Simulation summary

AgAl6Co6Cu2 in Fmmm, orthorhombic by N12 → DOS near EF (about ±0.4 eV) 0.750 states/eV per atom, DOS spin polarization near EF -46.21 %, maximum local spin moment 1.085 μ_B
1T-PtTe2, substitutional Na on the Pt site (NaPt), 1 in every 9 substituted by hybrid DFT (HSE06) → DOS near EF (about ±0.4 eV) 0.339 states/eV per atom